Calculations on FeNbTi3 (space group No. 12) with MACE-MPA-0 (machine-learned potential) yield a VRH shear modulus G of 33.59 GPa, an isotropic Young's modulus in the Voigt–Reuss–Hill (VRH) scheme of 93.41 GPa, a Poisson's ratio from the Hill-averaged bulk and shear moduli of 0.390, a polycrystalline longitudinal sound velocity of 5.483 km/s, a polycrystalline transverse sound velocity of 2.325 km/s and a Debye characteristic temperature from elastic data of 313.0 K.
With r²SCAN+rVV10, we obtain for BiAg3Se3 (space group No. 148) a first-neighbor distance r(Ag–Se) of 2.66 angstrom and a first-neighbor distance r(Bi–Se) of 2.94 angstrom.
Calculations on Bi2Te2Se(0001) covered by Ag(111), lattice match 2 with r²SCAN+rVV10 (remark: this method failed a lab check: work of separation) yield a work of separation per unit area of 0.742 J m-2.
Calculations on Ir4WMo3Zr4Hf4 (space group No. 215) with r²SCAN-L yield a near-Fermi-level density of states (DOS, window half-width ≈ 0.4 eV) of 0.808 states/eV per atom.
Calculations on As5Te28Se67 glass with r²SCAN+rVV10 (remark: a learned potential made the glass) yield a material density of 4.799 g/cm3, an E of 14.7 GPa, a mean coordination number of 2.14, an average bond length of 2.520 angstrom and an energy of formation from the elements of 0.0892 eV atom⁻¹.
Calculations on Nb2SrO4 (space group No. 57) with r²SCAN shifted to the HSE06 gap yield a calculated energy difference ΔE (absorption onset minus band gap) of 0.55 eV, a direct-transition absorption onset at α = 10 × 10⁴ cm⁻¹ of 2.54 eV, an α_dir(589 nm) of 0.00 per μm and an ideal solar conversion efficiency of a 0.5 micron thick PV cell without phonon-assisted absorption of 11.6 %.
With r2SCAN, we obtain for Mn5Te4 (space group No. 87) (moments aligned ferromagnetically) a net magnetization of 2.52 μ_B/atom.
With HSE06, we obtain for a vacancy of O next to interstitial H in HfSiO4 (space group I41/amd) (remark: the atom fills the vacancy) a metastable (+2/+1) defect level above the top of the valence band of 0.22 eV, a metastable (+2/+1) defect level below the bottom of the conduction band of 7.02 eV, a metastable (+1/0) defect level above the top of the valence band of 5.98 eV and a metastable (+1/0) defect level below the bottom of the conduction band of 1.26 eV.
With r2SCAN, we obtain for In2HfSc5 (space group No. 55) a mean net atomic charge of Sc from Bader analysis of 1.01 e, a mean net atomic charge of Hf from Bader analysis of -0.70 e and a mean net atomic charge of In from Bader analysis of -2.18 e.
Calculations on MoTaC (space group No. 12) with LDA yield a D_calc of 12.58 g/cm3, a decomposition energy ΔEd (compound minus competing phases) of 50 meV/atom and a DOS at EF of 0.38 per eV per atom.
Calculations on monolayer PtSe2 stacked on monolayer MoS2 with r²SCAN+rVV10 with HSE06 band edges (remark: this method failed a lab check: barrier for holes) yield a VBO (MoS2 relative to PtSe2) of -0.359 eV.
With r2SCAN, we obtain for Al2Ni9Mn (space group No. 123) a plasma frequency ωp of 4.21 eV, a root-mean-square Fermi velocity of 3.64 ×10⁵ m/s, a product of resistivity and mean free path of 11.7 ×10⁻¹⁶ Ω m², a plasma frequency along the direction where it is lowest of 3.79 eV, a largest principal plasma frequency of 4.41 eV and a ρλ product along the best axis of 10.7 ×10⁻¹⁶ Ω m².
With r2SCAN, we obtain for calcium silicon nitride (space group No. 64) a net magnetization of 0.00 μ_B/atom.
With r2SCAN, we obtain for GaIn7As7Sb (space group No. 8) a length of lattice vector a of 12.20 angstrom, a lattice parameter b of 8.639 angstrom and a length of lattice vector c of 8.654 angstrom.
Calculations on Zr6Co5Rh (space group Cmmm) with r2SCAN yield a partial DOS of Zr 4d states at EF per eV and Zr atom of 0.74, a partial DOS of Co 3d states at EF per eV and Co atom of 0.23 and a partial DOS of Rh 4d states at EF per eV and Rh atom of 0.23.
With r2SCAN, we obtain for Ga2La4Ge5 (space group No. 10) an average QTAIM atomic volume of La of 23.8 Å^3, an average QTAIM atomic volume of Ga of 21.9 Å^3 and an average QTAIM atomic volume of Ge of 26.1 Å^3.
Calculations on Ir8ScLa3 (space group No. 160) with r2SCAN yield an imaginary dielectric function ε2 (interband only) at 0.5 eV of 96, an imaginary dielectric function ε2 (interband only) at 0.75 eV of 71, an imaginary dielectric function ε2 (interband only) at 1 eV of 61, an imaginary dielectric function ε2 (interband only) at 1.25 eV of 53, an imaginary dielectric function ε2 (interband only) at 1.5 eV of 53 and an imaginary dielectric function ε2 (interband only) at 2 eV of 32.
With r2SCAN, we obtain for MgTiCu4 (space group F-43m) (on the lattice of MgHfCu4) a lowest zone-centre optic mode frequency (negative when imaginary) of 97.91 1/cm.
With r2SCAN, we obtain for ZrMoGe (space group Pnma) a plasma frequency ωp of 2.98 eV, a root-mean-square Fermi velocity of 3.87 ×10⁵ m/s, a product of resistivity and mean free path of 22.9 ×10⁻¹⁶ Ω m², a plasma frequency along the direction where it is lowest of 2.51 eV, a largest principal plasma frequency of 3.31 eV and a ρλ product along the best axis of 18.9 ×10⁻¹⁶ Ω m².
With MACE-MPA-0 (machine-learned potential), we obtain for Pd3Na2O4 (space group No. 71) (+2% [001] uniaxial strain, lateral dimensions fixed) a lowest zone-centre optic mode frequency (negative when imaginary) of 74.95 1/cm.
With r2SCAN, we obtain for barium thiocyanate (space group No. 15) a C46 of 1.6 GPa.
With r²SCAN with HSE06's shift, we obtain for Si0.79B0.12Ba0.09O1.368N0.321 glass (remark: a learned potential made the glass) a calculated Eg (Tauc) of 5.690 eV and a refractive index (633 nm) of 1.599.
Calculations on Bi2OS2 (space group No. 129) with r²SCAN+SOC (remark: The undoped crystal's own electrons and holes change the coefficient by 10 μV/K or more up to 10¹⁸ per cm³ at 600 K and up to 10¹⁹ at 900 K, and the second set's often at heavier doping and lower temperature too. Those values, of which some even have their sign reversed, hang on the gap, and on giving electrons and holes the same relaxation time. r2SCAN usually makes a gap too narrow. HSE06 gives these bands a gap of 0.64 eV) yield an intrinsic thermopower at room temperature of -112 μV K⁻¹, an intrinsic thermopower at 600 K of -64 μV K⁻¹ and an intrinsic thermopower at 900 K of -55 μV K⁻¹.
With r²SCAN+U and HSE06, we obtain for VP2O7 (space group No. 4) (remark: signs depend on the cell's orientation) a piezoelectric polarisation per unit strain, e14 of 0.01 C/m2, a piezoelectric polarisation per unit strain, e16 of 0.07 C/m2, a piezoelectric polarisation per unit strain, e21 of -0.43 C/m2, a piezoelectric polarisation per unit strain, e22 of -0.01 C/m2, a piezoelectric polarisation per unit strain, e23 of -0.40 C/m2 and a piezoelectric polarisation per unit strain, e25 of -0.07 C/m2.